Calculated properties

formula & space group & case & functional & result \\
\hline
gallium aluminum arsenide GaAl$_{2}$As$_{3}$ & Cc & Vac$_{As}^{×}$, 4a site (0.37, 0.42, 0.12), As-rich conditions & DFT (r2SCAN) & unrelaxed formation energy 4.52 eV; change of net moment 1 μB \\
iron tetraboride (FeB$_{4}$) & Pnnm & - & DFT (r2SCAN) & wavelength (dip in reflectance) 670 nm; reflectance (dip in reflectance) 28 % \\